DFT results

1. gamma′-vanadium(V) oxide: r²SCAN+rVV10 unit cell volume 366.8 Å³, number of formula units Z 4
2. CoAl6Ge2 (space group No. 174): PBEsol unit cell volume 145.7 Å³, number of formula units Z 1
3. LaRh2Si (space group No. 63): r2SCAN unit cell volume (Z = 4) 301.4 Å³
4. BaCu2GeS4 (space group No. 121): r2SCAN unit cell volume 343.0 Å³, number of atoms in the cell 16
5. AgUVO6 (space group P21/c): r2SCAN unit cell volume (36 atoms) 524.9 Å³, volume per atom 14.58 Å³
6. Ga3AsSb2 (space group No. 156): PBEsol unit cell volume (Z = 1) 160.3 Å³, volume per atom 26.71 Å³
7. RePd5Sn (space group P4/mmm): PET-OMat-S (machine-learned potential) unit cell volume (Z = 1) 118.7 Å³
8. Fe4CoNi (space group Amm2): MACE-MPA-0 (machine-learned potential) unit cell volume (Z = 2) 141.1 Å³